Compound, Symmetry, Functional, Magnetic moment per formula unit [μB]
HfSbPS₆, P1̄, r²SCAN+rVV10, 0.00